* Lu-Cu-Tl compound LuCu2Tl in Fm-3m, cubic: PBE+D3(BJ) unit-cell volume 276.7 Å³, number of formula units Z 4
* AuO (gold oxide) in I41/a, tetragonal: DFT (r2SCAN) unit cell volume 456.8 Å³, number of formula units Z 16
* Pt-Ag compound Pt3Ag in Cmmm, orthorhombic: EAM (force field) unit cell volume 120.4 Å³, number of atoms in the cell 8
* ZnN6 (zinc nitride) in C2, monoclinic: DFT (PBEsol) cell volume V 392.0 Å³, number of atoms in the cell 28
* Th-Mg-Al compound ThMg4Al2 in P42/mnm, tetragonal: DFT (r2SCAN) unit cell volume (Z = 2) 318.4 Å³
* Mn2MoO6 in P-1: r²SCAN+U unit-cell volume (Z = 2) 212.4 Å³
* Nd3Ni13B2 (neodymium nickel boride) in P6/mmm, hexagonal: PBE0 unit cell volume 238.0 Å³, number of atoms in the cell 18
* Y-Lu-Zn-In compound YLuZnIn in I4/mmm, tetragonal: DFT (r2SCAN) volume of the conventional unit cell (16 atoms) 376.9 Å³
* CaNiSi2 (calcium nickel silicide) in Cmcm, orthorhombic: DFT (r2SCAN) unit cell volume 266.7 Å³, number of formula units Z 4, volume per atom 16.67 Å³
* Nb3B2 (niobium boride) in P4/mbm, tetragonal: DFT (PBEsol) cell volume 124.3 Å³, number of atoms in the cell 10
* triiron phosphide in I-4, tetragonal: r²SCAN+D4 unit cell volume (Z = 8) 360.0 Å³
* scheelite-type BaMoO4 in I41/a: PBE+D3 unit cell volume (Z = 4) 403.0 Å³
* WMo2O9 (tungsten molybdenum oxide) in P21/m, monoclinic: r²SCAN+rVV10 unit cell volume 295.2 Å³, number of formula units Z 2
* LaZnAl2Ge (lanthanum zinc aluminum germanide) in I4mm, tetragonal: PET-OMAD-S (machine-learned potential) volume of the conventional unit cell (10 atoms) 193.6 Å³
* Zr2Ta2CN in P2/m, monoclinic: HSEsol conventional cell volume 87.94 Å³, number of atoms in the cell 6
* Au-Ag compound AuAg2 in C2/m, monoclinic: hybrid DFT (HSE06) volume of the unit cell 211.7 Å³, number of formula units Z 4
* HgZn3S2Se2 in Pmm2, orthorhombic: DFT (PBEsol) volume of the conventional unit cell (8 atoms) 177.4 Å³
* Ca-Y-Cu-Ga compound CaYCu2Ga4 in Amm2, orthorhombic: DFT (PBEsol) unit cell volume 276.9 Å³, number of atoms in the cell 16, volume per atom 17.30 Å³
* GeGaPSe in P3m1: HSE06+D3(BJ) unit cell volume 87.93 Å³, number of formula units Z 1
* ScAlN2 (scandium aluminum nitride) in P3m1, trigonal: DFT (PBE) unit cell volume (4 atoms) 50.24 Å³, volume per atom 12.56 Å³
* alpha-vanadium(V) oxide in Pmmn, orthorhombic: rVV10 unit cell volume (14 atoms) 180.5 Å³, volume per atom 12.90 Å³
* Ag2HgSiS4 in I-42m, tetragonal: DFT (r2SCAN) unit cell volume 358.6 Å³, number of formula units Z 2, volume per atom 22.41 Å³
* fcc platinum: DFT (PBE) unit cell volume (4 atoms) 62.51 Å³
* lanthanum disilicate in C2/m, monoclinic: BEEF-vdW cell volume V (Z = 2) 331.9 Å³, volume per atom 15.08 Å³
* CsScTe2 in Ama2: SOGGA unit cell volume 748.0 Å³, number of formula units Z 4
* Al15Si4 in I-43d: DFT (r2SCAN) cell volume V 1187 Å³, number of formula units Z 4
* Ba-Zr-Ir compound BaZrIr in P4/nmm, tetragonal: r²SCAN+SOC unit cell volume (Z = 2) 169.4 Å³, volume per atom 28.23 Å³
* Pt3CoB4 (platinum cobalt boride) in Pm, monoclinic: DFT (PBEsol) cell volume V (8 atoms) 83.90 Å³, volume per atom 10.49 Å³
* chalcopyrite ZnSiSb2: r²SCAN+rVV10 cell volume 433.8 Å³, number of atoms in the cell 16
* Pd-Au-In-Al compound Pd3Au3InAl2 in P-62m, hexagonal: DFT (r2SCAN) unit-cell volume (9 atoms) 147.3 Å³, volume per atom 16.37 Å³
* Nb2WVO8 (niobium tungsten vanadium oxide) in Pmmm, orthorhombic: PET-OMat-S (machine-learned potential) (remark: doubtful: it relaxed to a cell whose proportions differ from the given one's by over 8%) volume of the unit cell (Z = 1) 144.7 Å³
* MgZn2S3 (magnesium zinc sulfide) in R3m, rhombohedral: DFT (LDA) volume of the conventional unit cell (hexagonal axes, 18 atoms) 362.3 Å³